Calculated properties

| Crystal | Symmetry | Method | Result | experimental value |
|---|---|---|---|---|
| tetragonal Co2Pt | I4_1/amd | r2SCAN | E_hull 29 meV per atom; cohesive energy 5.14 eV/atom; density of states at the Fermi energy 0.80 per eV per atom; bare Sommerfeld coefficient 5.67 mJ/(mol K²); crystallographic density Dx 13.81 g/cc; formation energy with SOC -0.087 eV/atom | - |
| Tl2MnSb2Se6 | C2/m | r2SCAN+rVV10 | E_hull 51 meV per atom; cohesive energy 3.14 eV/atom; density of states at the Fermi energy 0.44 per eV per atom; bare Sommerfeld coefficient 11.3 mJ/(mol K²); crystallographic density Dx 6.52 g/cc; formation energy with SOC -0.393 eV/atom | - |
| tetragonal CaGa5Ru | P4/mmm | r2SCAN | E_hull 124 meV per atom; cohesive energy 3.59 eV/atom; density of states at the Fermi energy 0.42 per eV per atom; bare Sommerfeld coefficient 6.93 mJ/(mol K²); crystallographic density Dx 6.38 g/cc | - |
| monoclinic Br8Fe2RbZn | C2/m | r2SCAN+U+rVV10 | E_hull 109 meV per atom; density of states at the Fermi energy 0.47 per eV per atom; bare Sommerfeld coefficient 13.2 mJ/(mol K²); crystallographic density Dx 4.01 g/cc | - |
| La2TiCuAs2O2 | P-4m2 | r2SCAN | E_hull 21 meV per atom; cohesive energy 5.67 eV/atom; density of states at the Fermi energy 0.22 per eV per atom; bare Sommerfeld coefficient 4.24 mJ/(mol K²); crystallographic density Dx 6.26 g/cc | - |
| rhombohedral GaMg12Pd6 | R-3 | r2SCAN | E_hull 76 meV per atom; cohesive energy 2.98 eV/atom; density of states at the Fermi energy 0.38 per eV per atom; bare Sommerfeld coefficient 16.9 mJ/(mol K²); crystallographic density Dx 4.88 g/cc | - |
| Ca4Mg3In | R-3m | r2SCAN | E_hull 40 meV per atom; cohesive energy 2.21 eV/atom; density of states at the Fermi energy 0.70 per eV per atom; bare Sommerfeld coefficient 13.20 mJ/(mol K²); crystallographic density Dx 2.39 g/cc | - |
| hexagonal HfSnTi | P6_3/mmc | r2SCAN | E_hull 52 meV per atom; cohesive energy 5.15 eV/atom; density of states at the Fermi energy 0.22 per eV per atom; bare Sommerfeld coefficient 1.53 mJ/(mol K²); crystallographic density Dx 9.73 g/cc; formation energy with SOC -0.379 eV/atom | - |
| LaCoIn | Pnma | r2SCAN | E_hull 207 meV per atom; cohesive energy 3.92 eV/atom; density of states at the Fermi energy 0.40 per eV per atom; bare Sommerfeld coefficient 2.79 mJ/(mol K²); crystallographic density Dx 7.49 g/cc | - |
| orthorhombic Cu3FeHf4 | Pmmm | r2SCAN | E_hull 70 meV per atom; cohesive energy 5.34 eV/atom; density of states at the Fermi energy 0.83 per eV per atom; bare Sommerfeld coefficient 15.60 mJ/(mol K²); crystallographic density Dx 12.07 g/cc; formation energy with SOC -0.125 eV/atom | - |
| hexagonal BaCdCrH6 | P-6m2 | r2SCAN | E_hull 85 meV per atom; cohesive energy 2.50 eV/atom; density of states at the Fermi energy 0.15 per eV per atom; bare Sommerfeld coefficient 3.15 mJ/(mol K²); crystallographic density Dx 4.74 g/cc | - |
| tetragonal InTi2W | P4/mmm | r2SCAN | E_hull 0.0 meV per atom; cohesive energy 5.15 eV/atom; density of states at the Fermi energy 0.60 per eV per atom; bare Sommerfeld coefficient 5.68 mJ/(mol K²); crystallographic density Dx 9.41 g/cc; formation energy with SOC -0.209 eV/atom | - |
| hexagonal Ga3RuY10 | P6_3/mmc | r2SCAN | E_hull 39 meV per atom; cohesive energy 4.40 eV/atom; density of states at the Fermi energy 0.84 per eV per atom; bare Sommerfeld coefficient 27.7 mJ/(mol K²); crystallographic density Dx 5.27 g/cc | - |
| cubic CrNi3S4 | P-43m | r2SCAN | E_hull 73 meV per atom; cohesive energy 4.24 eV/atom; density of states at the Fermi energy 0.71 per eV per atom; bare Sommerfeld coefficient 13.36 mJ/(mol K²); crystallographic density Dx 4.27 g/cc | - |
| monoclinic C3Cr2Nb2 | C2/m | r2SCAN | E_hull 0.0 meV per atom; cohesive energy 6.47 eV/atom; density of states at the Fermi energy 0.30 per eV per atom; bare Sommerfeld coefficient 5.04 mJ/(mol K²); crystallographic density Dx 6.95 g/cc | - |
| tetragonal Ga8LaMn4 | I4/mmm | r2SCAN | E_hull 63 meV per atom; cohesive energy 3.34 eV/atom; density of states at the Fermi energy 0.44 per eV per atom; bare Sommerfeld coefficient 13.4 mJ/(mol K²); crystallographic density Dx 7.06 g/cc | - |
| Cs3YTh2S6 | C2/m | r2SCAN+rVV10 | E_hull 42 meV per atom; cohesive energy 5.16 eV/atom; density of states at the Fermi energy 0.51 per eV per atom; bare Sommerfeld coefficient 14.4 mJ/(mol K²); crystallographic density Dx 5.36 g/cc; formation energy with SOC -2.008 eV/atom | - |
| hexagonal CuSbYb | P6_3/mmc | r2SCAN | E_hull 0.0 meV per atom; cohesive energy 3.60 eV/atom; density of states at the Fermi energy 0.25 per eV per atom; bare Sommerfeld coefficient 1.80 mJ/(mol K²); crystallographic density Dx 8.89 g/cc; formation energy with SOC -0.766 eV/atom | - |
| Li6Eu2P5 | I4/mmm | r2SCAN | E_hull 0.0 meV per atom; cohesive energy 3.34 eV/atom; density of states at the Fermi energy 0.28 per eV per atom; bare Sommerfeld coefficient 8.5 mJ/(mol K²); crystallographic density Dx 3.69 g/cc | - |
| monoclinic Ca2Cu3Si2 | C2/m | r2SCAN | E_hull 68 meV per atom; cohesive energy 3.91 eV/atom; density of states at the Fermi energy 0.40 per eV per atom; bare Sommerfeld coefficient 6.58 mJ/(mol K²); crystallographic density Dx 4.39 g/cc | - |
| orthorhombic Rh2Si2Y3 | Pbcm | r2SCAN | E_hull 0.0 meV per atom; cohesive energy 5.67 eV/atom; density of states at the Fermi energy 0.49 per eV per atom; bare Sommerfeld coefficient 8.05 mJ/(mol K²); crystallographic density Dx 6.18 g/cc | - |
| monoclinic Ca7GaIn2 | C2/c | r2SCAN | E_hull 68 meV per atom; cohesive energy 2.58 eV/atom; density of states at the Fermi energy 0.45 per eV per atom; bare Sommerfeld coefficient 10.7 mJ/(mol K²); crystallographic density Dx 2.90 g/cc | - |
| monoclinic FeSe4V | P2_1/m | r2SCAN+rVV10 | E_hull 49 meV per atom; cohesive energy 3.99 eV/atom; density of states at the Fermi energy 0.30 per eV per atom; bare Sommerfeld coefficient 4.20 mJ/(mol K²); crystallographic density Dx 5.72 g/cc | - |
| rhombohedral LaRh2Sb | R-3m | r2SCAN | E_hull 51 meV per atom; cohesive energy 5.16 eV/atom; density of states at the Fermi energy 0.70 per eV per atom; bare Sommerfeld coefficient 6.56 mJ/(mol K²); crystallographic density Dx 8.93 g/cc; formation energy with SOC -0.814 eV/atom | - |
| hexagonal CeCu2Zn3 | P6/mmm | r2SCAN | E_hull 0.0 meV per atom; cohesive energy 2.99 eV/atom; density of states at the Fermi energy 0.65 per eV per atom; bare Sommerfeld coefficient 9.24 mJ/(mol K²); crystallographic density Dx 7.83 g/cc | - |
| tetragonal Mn4NbNi15 | P4/mmm | r2SCAN | E_hull 9 meV per atom; cohesive energy 4.67 eV/atom; density of states at the Fermi energy 0.47 per eV per atom; bare Sommerfeld coefficient 22.2 mJ/(mol K²); crystallographic density Dx 8.71 g/cc | - |
| Pt2CdGe | Pmmn | r2SCAN | E_hull 0.0 meV per atom; cohesive energy 4.54 eV/atom; density of states at the Fermi energy 0.28 per eV per atom; bare Sommerfeld coefficient 2.60 mJ/(mol K²); crystallographic density Dx 13.01 g/cc; formation energy with SOC -0.431 eV/atom | - |
| tetragonal B12CaSr | P4/mmm | r2SCAN | E_hull 0.0 meV per atom; cohesive energy 6.09 eV/atom; density of states at the Fermi energy 0.012 per eV per atom; bare Sommerfeld coefficient 0.4 mJ/(mol K²); crystallographic density Dx 2.96 g/cc | - |
| tetragonal Pd9Sn2Y | P4/mmm | r2SCAN | E_hull 3 meV per atom; cohesive energy 4.59 eV/atom; density of states at the Fermi energy 0.16 per eV per atom; bare Sommerfeld coefficient 4.7 mJ/(mol K²); crystallographic density Dx 10.83 g/cc; formation energy with SOC -0.619 eV/atom | - |
| triclinic Al13Fe2 | P-1 | r2SCAN | E_hull 80 meV per atom; cohesive energy 3.78 eV/atom; density of states at the Fermi energy 0.37 per eV per atom; bare Sommerfeld coefficient 13.1 mJ/(mol K²); crystallographic density Dx 3.44 g/cc | - |
| trigonal SY2 | P-3m1 | r2SCAN+rVV10 | E_hull 31 meV per atom; cohesive energy 5.44 eV/atom; density of states at the Fermi energy 0.51 per eV per atom; bare Sommerfeld coefficient 3.63 mJ/(mol K²); crystallographic density Dx 4.51 g/cc | - |
| tetragonal Fe3Si | P4/mmm | r2SCAN | E_hull 78 meV per atom; cohesive energy 4.81 eV/atom; density of states at the Fermi energy 0.49 per eV per atom; bare Sommerfeld coefficient 4.68 mJ/(mol K²); crystallographic density Dx 7.07 g/cc | Fe3Si (D0_3, Fm-3m): density = 7.25 g/cm³ (from lattice parameters) |